Within MS-PBEl, V3WSi2C2 in No. 156 is found to have a cell volume V (8 atoms) of 93.42 Å³.